Simulation summary

AgLi2AsS4 (space group I-42m) by r²SCAN => birefringence (n$_{e}$ − n$_{o}$) -0.163
BaTe (space group Pm-3m) by PBEsol => birefringence (n$_{e}$ − n$_{o}$) 0.000
RbAgBr2 (space group R-3m), on the lattice of RbKBr2 by PBEsol (remark: doubtful: two programs disagree under PBEsol) => birefringence (n$_{e}$ − n$_{o}$) -0.125